According to PBE, trigonal YAlN₂ (space group P3m1) has a cell volume V of 57.81 Å³ and a number of atoms in the cell of 4. According to MACE-MPA-0+D3(BJ) (machine-learned potential), orthorhombic Be₂Mg₂ZnO₅ (space group Imm2) has a cell volume V of 192.8 Å³ and a number of formula units Z of 2. According to GFN1-xTB (tight binding), SiC (space group Pmma) (remark: doubtful: it relaxed to a cell whose proportions differ from the given one's by over 8%) has a conventional cell volume (Z = 2) of 46.23 Å³. According to HSE06, Fe2O3 (space group C2/m) has a cell volume V of 868.0 Å³ and a number of formula units Z of 16. According to r2SCAN, cubic Pb₂Y₂O₇ (space group Fd3̄m) has a cell volume (88 atoms) of 1213 Å³. At the r2SCAN+U level, HoCrO3 (space group Pnma) shows a unit-cell volume of 216.4 Å³ and a number of atoms in the cell of 20. According to r2SCAN, monoclinic Zr₄Ga₂BC (space group P2/m) has a volume of the conventional unit cell of 138.7 Å³ and a number of atoms in the cell of 8. At the r2SCAN level, tetragonal Mg₂TiO₄ (space group I4/mmm) shows a unit cell volume (14 atoms) of 155.0 Å³. According to r2SCAN-L, hcp Ru (space group P63/mmc) has a cell volume V of 27.53 Å³ and a number of atoms in the cell of 2. At the r2SCAN level, tetragonal AgGa₂PSe₂ (space group I4̄m2) shows a unit cell volume of 278.9 Å³ and a number of atoms in the cell of 12. According to r2SCAN, tetragonal CsNaMg₂As₂ (space group P4mm) has a cell volume of 174.7 Å³ and a number of formula units Z of 1. At the HSE06+D3 level, monoclinic RbTaSBr₄ (space group C2) shows a cell volume (Z = 2) of 412.4 Å³. At the vdW-DF2 level, CrPt5 (space group P4/mmm) shows a conventional cell volume of 99.18 Å³ and a number of atoms in the cell of 6. At the r2SCAN+SOC level, monoclinic BaPt₂GeBi (space group P2₁/m) shows a cell volume V of 234.7 Å³, a number of formula units Z of 2 and a volume per atom of 23.47 Å³. According to MACE-MPA-0 (machine-learned potential), MgPd2Ag (space group Fm-3m) has a unit cell volume of 263.6 Å³ and a number of formula units Z of 4. At the HSE12s level, AuAs3O8 (space group C2/m) shows a conventional cell volume of 356.5 Å³ and a number of atoms in the cell of 24. At the r2SCAN+rVV10 level, Sr2TaMoO6 (space group I4/m) shows a unit cell volume (20 atoms) of 258.0 Å³. At the PET-MAD-S 1.6 (machine-learned potential) level, monoclinic CuGaSSe (space group Cc) shows a unit cell volume (16 atoms) of 322.7 Å³ and a volume per atom of 20.17 Å³. According to r2SCAN, orthorhombic PbLu₂O₄ (space group Pnma) has a conventional cell volume (Z = 4) of 401.2 Å³. At the PET-MAD-S 1.6 (machine-learned potential) level, orthorhombic Na₂LiTe₃ (space group Cmcm) shows a volume of the unit cell of 712.0 Å³ and a number of atoms in the cell of 24. At the r2SCAN level, ZrHfCN (space group Cm) shows a unit cell volume (16 atoms) of 196.3 Å³. According to LDA, AlB2-type TiB₂ has a unit cell volume (3 atoms) of 24.47 Å³. According to MACE-MPA-0 (machine-learned potential), orthorhombic Fe₂PtNi (space group Pmmm) has a unit cell volume (Z = 1) of 51.48 Å³. At the LDA level, tetragonal YTaO₄ (space group P4̄m2) shows a volume of the unit cell (Z = 1) of 65.19 Å³ and a volume per atom of 10.87 Å³. At the r2SCAN level, cubic BaZn₃As₃ (space group Pm3̄n) shows a volume of the conventional unit cell (14 atoms) of 333.5 Å³ and a volume per atom of 23.82 Å³. At the r2SCAN+U level, MgFeMo2O8 (space group P1) shows a volume of the conventional unit cell of 151.3 Å³, a number of atoms in the cell of 12 and a volume per atom of 12.61 Å³. At the r2SCAN level, orthorhombic SiGe (space group Pmma) shows a unit cell volume of 85.62 Å³ and a number of formula units Z of 2. At the r2SCAN level, monoclinic CaCu(SeO₃)₂ (space group C2/c) shows a cell volume (40 atoms) of 567.2 Å³. According to PBEsol, RaO (space group P63/mmc) has a volume of the conventional unit cell of 87.65 Å³ and a number of atoms in the cell of 4. At the rev-vdW-DF2 level, WP2 (space group I4/mcm) shows a volume of the unit cell (12 atoms) of 176.7 Å³. According to SevenNet-l3i5 (machine-learned potential), CaRhC (space group P42/mmc) (remark: doubtful: it relaxed to a cell whose proportions differ from the given one's by over 8%) has a unit cell volume (6 atoms) of 105.1 Å³ and a volume per atom of 17.52 Å³. At the PBEsol level, tetragonal Hf₂Ru₄CdTe (space group I4₁/amd) shows a conventional cell volume of 515.2 Å³ and a number of formula units Z of 4.